## Sb<sub>2</sub>OS<sub>2</sub> (antimony oxysulfide) (#62)
r²SCAN+D4 results
magnetization M: 0.00 μ_B/atom